First-principles data

## VO2 (vanadium dioxide) (No. 29)
r2SCAN+U results
electron density of states mass: 2.1 m_e
effective density of conduction states at 300 K: 7.4e+19 per cm³
distance to the next conduction band of its spin: 0.00 eV
distance to the conduction bottom of the other spin: 1.01 eV
hole mass: 2.3 m_e
hole density of states mass: 3.2 m_e

## BeSe (beryllium selenide) (No. 136), under uniaxial strain of +2% in the [001] direction
DFT (PBEsol) results
lowest optical phonon at the zone centre (negative if imaginary): 36.08 cm⁻¹
mean lattice thermal conductivity at 300 K: 37.52 W/(m K)
lattice thermal conductivity across the c axis at 300 K: 30.76 W/(m K)
lattice thermal conductivity along the c axis at 300 K: 51.05 W/(m K)
mean lattice thermal conductivity at 300 K with a single isotope of each element: 49.55 W/(m K)

## La3Re2O9 (No. 2)
DFT (r2SCAN) results
highest polar longitudinal frequency: 719 cm-1

## HfTi2AlC (No. 123)
DFT (r2SCAN) results
energy of formation: -0.6 eV/atom

## hexagonal lithium aluminum layered double hydroxide chloride
r2SCAN+rVV10 shifted to the HSE06 gap results
refractive index at 589 nm (across c): 1.53
refractive index at 589 nm (along c): 1.58

## Cd3HgTe4 (No. 160), under uniaxial strain of +2.25% in the [1-100] direction
DFT (r2SCAN) results
lowest optical phonon at the zone centre (negative if imaginary): 19.36 cm⁻¹

## CaLaPt2 (No. 38)
DFT (r2SCAN) results
quadrupole coupling size (La): 8.46 MHz
highest NQR line (La): 1.75 MHz

## Y8Ge3Se4S (R-3m)
DFT (r2SCAN) results
band centre from the Fermi level (filled shells, Se 4p): -4.64 eV
electrons per atom (filled shells, S 3p): 4.7
band centre from the Fermi level (filled shells, S 3p): -5.07 eV

## Na14Mn2O9 (P-3)
r2SCAN+U results
mean phonon frequency (Na): 212 cm-1
mean phonon frequency (Mn): 201 cm-1
mean phonon frequency (O): 326 cm-1

## Y4SiSe3 (No. 139)
DFT (r2SCAN) results
energy of formation: -1.8 eV/atom

## HfPtGe (No. 62)
DFT (r2SCAN) results
absorption of a small sphere in water (400 to 700 nm): 11 μm²/μm³
absorption of a small sphere in water (700 to 1350 nm): 2.9 μm²/μm³

## Li6W2Te3Se4 (No. 5)
r2SCAN+rVV10 results
calculated band gap: 0.7 eV

## rhombohedral aluminum carbide (No. 166), substitutional Ni impurity at the Al site (Ni_Al), 6c site (0, 0, 0.29)
r2SCAN with HSE06 band edges results
zero phonon line (hole capture at charge -2): 1.45 eV
relaxation energy (hole capture at charge -2): 0.50 eV
mean phonon energy (hole capture at charge -2): 45 meV
lower bound on the Huang Rhys factor (hole capture at charge -2): 11.2
classical barrier to nonradiative capture (hole capture at charge -2): 0.45 eV
emission peak if radiative (hole capture at charge -2): 0.95 eV

## 4H-silicon carbide (No. 186), substitutional Nb impurity at the Si site (Nb_Si)
r2SCAN, against HSE06's band edges results
defect's donor level, below the conduction-band bottom: 0.91 eV
defect's acceptor level, above the valence-band top: 2.87 eV
defect's deepest level, from the nearer band edge: 0.91 eV

## BaMn6O12 (No. 12)
r2SCAN+U results
shear modulus: 47.6 GPa
Young's modulus: 129 GPa
Poisson ratio: 0.35
density: 5.17 g/cm³
hydrostatic bulk modulus: 131 GPa
universal anisotropy index: 4.1

## Zr5Sn3P (P63/mcm), neutral Sn vacancy, Sn-rich
DFT (r2SCAN) results
unrelaxed formation energy: 3.97 eV
change of net moment: 0.0 μB